When HgS (space group C2/c) (temperature: 600, bands: hse06, carriers: electrons, doping: 19) is calculated with strained cells' levels (r2SCAN, without spin-orbit coupling), the electrons' deformation potential is 1.1 eV.
We ran strained cells' levels (r2SCAN, without spin-orbit coupling) on Sb2Te3 (space group C2/m) and found that its electrons' deformation potential is 1.3 eV.
We ran strained cells' levels (r2SCAN, without spin-orbit coupling) on AgZnAuSiTe4 (space group I-4) (temperature: 300, bands: hse06, carriers: electrons, doping: 19) and found that its electrons' deformation potential is 6.3 eV.
When Ge<sub>2</sub>SSe (space group Pmc2<sub>1</sub>) is calculated with strained cells' levels (r2SCAN, without spin-orbit coupling), the electrons' deformation potential is 5.4 eV.